rVV10 run on BaMnSi (P4/nmm) finished: net magnetization = 0.74 μ_B/atom
r²SCAN+U run on monoclinic V₃NiZn₂O₈ (C2) finished: E_form = -2.13 eV atom⁻¹
SCAN run on Nb2SnC MAX phase (P63/mmc) finished: elastic stiffness coefficient c33 = 264 GPa, elastic stiffness coefficient c44 = 112 GPa, elastic stiffness coefficient c66 = 79.3 GPa
r²SCAN+rVV10 run on C16H18N4Na2O12V2 (P-1) finished: distance to the convex hull = 192 meV/atom, crystal binding energy relative to isolated atoms = 4.99 eV atom⁻¹, mass density = 1.88 g/cc
DFT-r2SCAN run on tetragonal Pt₂PdNi (P4/mmm) finished: real part ε1 of the complex permittivity for 633 nm light = -19, imaginary part of the dielectric function at 633 nm = 21
DFT-r2SCAN run on tetragonal GaFe₂Ti₃ (P4/mmm) finished: 11 component of the elastic stiffness tensor in Voigt notation = 224 GPa, 12 component of the elastic stiffness tensor in Voigt notation = 72.2 GPa, 13 component of the elastic stiffness tensor in Voigt notation = 87.3 GPa, 33 component of the elastic stiffness tensor in Voigt notation = 209 GPa, 44 component of the elastic stiffness tensor in Voigt notation = 82.5 GPa, 66 component of the elastic stiffness tensor in Voigt notation = 77.1 GPa
DFT-r2SCAN run on orthorhombic Ag₃YLa (Cmcm) finished: La 5d partial density of states at the Fermi level per eV per La atom = 1.46, La 4f partial density of states at the Fermi level per eV per La atom = 0.16, Y 4d partial density of states at the Fermi level per eV per Y atom = 1.51, Ag 4d partial density of states at the Fermi level per eV per Ag atom = 0.048
DFT-PBEsol run on hexagonal AlNi₃U₂ (P6₃/mmc) finished: mass density = 12.91 g/cc, average nearest-neighbour interatomic distance = 2.507 Å, a = 5.144 Å, lattice constant c = 7.624 Å, average distance from the Ni site to its 12 nearest neighbors = 2.708 Å
DFT-PBEsol run on trigonal Ta₇ZrC₄ (P3m1) finished: E_form = -0.65 eV atom⁻¹
DFT-HSE06 run on trigonal ScSrLiBr₆ (P-31c) finished: computed direct band gap = 4.64 eV, computed band gap with SOC = 4.44 eV, computed smallest direct gap including spin–orbit coupling (SOC) = 4.50 eV
DFT-r2SCAN run on melt-quenched amorphous Fe₀.₆₇P₀.₁₉B₀.₁₄ (remark: a learned potential made the glass) finished: ρ = 6.871 g/cc, average coordination number = 11.64, mean bond distance = 2.472 Å, formation energy = -0.105 eV atom⁻¹
r²SCAN+rVV10 run on glassy Ge₀.₄Te₀.₃₉As₀.₂₁ (remark: a learned potential made the glass) finished: harmonic specific heat at 500 K = 0.260 J/(g K), harmonic specific heat at 600 K = 0.261 J/(g K)
DFT-r2SCAN run on Zr5Si2Te (I4/mcm), (110) surface, ending in half a plane of Zr over Zr2Te2 and, on the other side, ending in half a plane of Zr over Si finished: mean E_surf = 1.93 J/m2, half the trace of the mean surface stress tensor (tensile positive) = 1.9 N/m
DFT-HSE06 run on monoclinic Ba₂GeP₂ (P2₁/c), (11-1) face, P termination above Ba, from the bulk band edges finished: surface IP = 3.11 eV
r²SCAN+U+rVV10 run on orthorhombic CrRb₂Br₄Cl₂ (Cmme) finished: average Bader volume per Rb atom = 27.0 Å3, average Bader volume per Cr atom = 9.5 Å3, average Bader volume per Br atom = 33.4 Å3, average Bader volume per Cl atom = 30.5 Å3
DFT-r2SCAN run on hexagonal CuMg₂Ba₂P₃ (P6₃/mmc) finished: absolute value of the nuclear quadrupole coupling constant of magnesium = 1.25 MHz, highest pure quadrupole resonance frequency of magnesium = 0.374 MHz, Cu-site Vzz = 11.4 ×10²¹ V/m², electric field gradient asymmetry η at the copper nucleus = 0.00, absolute value of the nuclear quadrupole coupling constant of copper = 60.6 MHz, highest pure quadrupole resonance frequency of copper = 30.3 MHz